Simulation summary

At the r2SCAN level, a self-localized hole in SrO2 (space group #15) shows a trapping energy of 1.18 eV, a level above valence band of 2.57 eV, a distortion energy of 1.39 eV and a hopping barrier of 0.40 eV.
According to HSE06, TlZnGaO4 (space group #160) has a computed band gap of 1.96 eV.
According to r2SCAN, CaNiAl4 (space group #63) has a states at the Fermi level of 0.30 per eV per atom.
According to HSE06, Na5V2N5 (space group #12) has a computed band gap of 2.54 eV.
According to r2SCAN, PtAuBi3 (space group #11) (remark: without LO-TO splitting) has a highest zone-center phonon of 136 cm-1.
According to r²SCAN+rVV10, Rb3NaPa2Te6 (space group #12) has a largest spin moment within a sphere of 1.07 μB.
At the r²SCAN+U+rVV10 level, Tl2InVBr6 (space group #2) shows a sizes of spin moments (with spin-orbit coupling, V) of 1.88 μB.
At the r2SCAN level, Sr3In(BO3)3 (space group #148) (300 K) shows a lattice thermal conductivity (a) of 1.7 W/(m K), a lattice thermal conductivity (b) of 1.7 W/(m K) and a lattice thermal conductivity (c) of 2.1 W/(m K).